We ran r2SCAN+rVV10 on the cesium copper scandium telluride CsCuScTe3 [P21/m, monoclinic] and found that its mean Bader basin volume (Cs) is 38.4 Å³, its mean Bader basin volume (Cu) is 15.0 Å³, its mean Bader basin volume (Sc) is 11.6 Å³ and its mean Bader basin volume (Te) is 42.7 Å³.

When GaAl3Sb2As2 [C2, monoclinic] is calculated with HSE06 with spin-orbit coupling, the theoretical band gap is 1.62 eV.

When CaLa2CrO6 [P-1] is calculated with r2SCAN+U, the quadrupole coupling size (La) is 67.5 MHz, the highest NQR line (La) is 13.5 MHz, the field gradient Vzz (Cr) is -8.85 ×10²¹ V/m², the field gradient's asymmetry (Cr) is 0.24, the quadrupole coupling size (Cr) is 32.1 MHz and the highest NQR line (Cr) is 16.2 MHz.

We ran r2SCAN meta-GGA on the Ba-Rh-Sn compound Ba3Rh2Sn2 [Pbcm, orthorhombic] and found that its states at the Fermi level is 0.56 per eV per atom.

When RbTl(SeO4)2 [R-3] is calculated with r2SCAN meta-GGA, the electron effective mass is 0.69 m_e.

We ran r2SCAN meta-GGA on the lanthanum rhodium gallium silicide LaRh2GaSi [I4mm, tetragonal] and found that its interband ε2 (3 eV) is 9.9 and its interband ε2 (5 eV) is 8.4.

We ran HSE06 hybrid DFT on the rubidium titanium selenide RbTi5Se8 [C2/m, monoclinic] and found that its theoretical band gap is 0.76 eV.

We ran HSE06 hybrid DFT on N_{O} in yttrium scandium oxide YSc3O6 [Ia-3, cubic] and found that its zero phonon line (electron capture at charge 0) is 3.23 eV, its relaxation energy (electron capture at charge 0) is 1.19 eV, its mean phonon energy (electron capture at charge 0) is 59 meV, its lower bound on the Huang Rhys factor (electron capture at charge 0) is 20.2, its classical barrier to nonradiative capture (electron capture at charge 0) is 0.87 eV and its emission peak if radiative (electron capture at charge 0) is 2.04 eV.

When Hf2Te3Se [P-3m1] is calculated with r2SCAN+rVV10, the formation energy is -1.11 eV/atom.

We ran r2SCAN meta-GGA on the Ca-Ir-Zn-Al compound Ca2Ir2ZnAl3 [Cm, monoclinic] and found that its plasma frequency is 4.27 eV, its rms Fermi velocity is 5.46 ×10⁵ m/s, its resistivity times mean free path is 16.1 ×10⁻¹⁶ Ω m², its lowest plasma frequency is 1.74 eV, its highest plasma frequency is 5.25 eV and its resistivity times mean free path along best axis is 10.5 ×10⁻¹⁶ Ω m².

As measured, InSb (F-43m) has a thermal conductivity of 0.16 W/(cm K) (300 K, lattice part, n-type). As measured, unstrained InSb (F-43m) has a thermal conductivity of 15.9 W/(m K) (298 K). As measured, unstrained InSb (sphalerite, F-43m) has a thermal conductivity of 16 W/(m K) (300 K). We ran DFT (PBEsol) on zinc-blende indium(III) antimonide (+1% (001) biaxial strain) and found that its mean lattice thermal conductivity at 300 K is 13.41 W/(m K), its lattice thermal conductivity across the c axis at 300 K is 13.51 W/(m K), its lattice thermal conductivity along the c axis at 300 K is 13.20 W/(m K) and its mean lattice thermal conductivity at 300 K with a single isotope of each element is 13.48 W/(m K).

We ran r2SCAN with HSE06 band edges on Zn_{Mg} in α-PbO2-type magnesium difluoride (at the allowed chemical potentials that minimize its formation energy) (remark: further charges may be stable) and found that its formation energy with Fermi level at valence band top (charge +1) is -2.17 eV, its formation energy with Fermi level at valence band top (charge -1) is 9.58 eV and its formation energy with Fermi level at valence band top (charge -2) is 18.99 eV.

When AlSb(001) covered by GdSi is calculated with r2SCAN with HSE06 band edges (remark: this method failed a lab check: a barrier's change between two contacts on one III–V crystal; this method failed a lab check: a barrier's change between two nitrides or other such compounds on Si or Ge; 4f levels left out), the electron barrier is 0.81 eV and the hole barrier is 0.76 eV.

When the scandium tin oxide Sc2SnO5 [Pbcn, orthorhombic] is calculated with r2SCAN+rVV10, the volume is 12.2 Å³/atom.

When Ti_{Na} in cesium sodium titanium oxide CsNaTiO3 [Cmcm, orthorhombic] is calculated with r2SCAN with HSE06 band edges, the transition level above valence band (0/-1) is 4.73 eV.

We ran LAK on Ta2CrCo [Fm-3m] and found that its magnetic moment is 0.27 μB/atom.

We ran r2SCAN meta-GGA on a neutral O interstitial in Ba3Ru4Ga4 [I-42m] (33-atom cell) and found that its largest shift of a host atom is 0.350 Å.

We ran r2SCAN shifted to the HSE06 gap on LaWO4F [C2/m, monoclinic] and found that its onset of direct absorption at 1 per μm is 6.23 eV, its theoretical onset above band gap is 0.25 eV, its onset of direct absorption at 10 per μm is 6.48 eV, its direct absorption at 589 nm is 0.00 per μm and its efficiency of an ideal solar cell 0.5 μm thick by direct absorption is 0.0 %.

We ran r2SCAN + spin-orbit coupling on hole-type charge carriers in monoclinic Nb12WO33 (remark: The holes are so heavy that they may hop rather than move in bands, which the calculation assumes) and found that its Seebeck coefficient at 300 K (doping 1e+18 per cm³) is 691 μV/K, its Seebeck coefficient at 300 K (doping 1e+19 per cm³) is 492 μV/K, its Seebeck coefficient at 300 K (doping 1e+20 per cm³) is 295 μV/K and its Seebeck coefficient at 300 K (doping 1e+21 per cm³) is 108 μV/K.

We ran r2SCAN shifted to the HSE06 gap on the barium cerium cobalt nitride BaCe2CoN4 [Cmcm, orthorhombic] and found that its refractive index at long wavelengths is 3.16, its electronic permittivity is 9.97, its refractive index at 589 nm is 3.83, its birefringence at long wavelengths is 0.255, its birefringence at 589 nm is 0.746 and its onset of direct absorption at 1 per μm is 1.52 eV.

We ran r2SCAN meta-GGA on the Ag-Zn-Al compound Ag2ZnAl [Pmm2, orthorhombic] and found that its absorption of a small sphere in water (400 to 700 nm) is 13 μm²/μm³ and its absorption of a small sphere in water (700 to 1350 nm) is 2.7 μm²/μm³.

When TaVMoRu [P4mm] (+1% biaxial strain in the (100) plane) is calculated with DFT (PBEsol), the volume is 15.0 Å³/atom.

When the zinc tin oxide Zn3Sn2O7 [Cmc21, orthorhombic] is calculated with r2SCAN meta-GGA, the distance to the next valence band is 0.01 eV.

When the lithium thallium oxide LiTlO [P63mc, hexagonal] is calculated with rVV10, the volume is 17.0 Å³/atom.